[r2SCAN+U] FeCu5Y2Ba4O14 (#65): energy above the convex hull = 31 meV atom⁻¹, density of states at the Fermi level = 0.12 per eV per atom, unrenormalized Sommerfeld coefficient γ0 = 7.3 mJ/(mol K²), crystal density = 6.35 g/cm³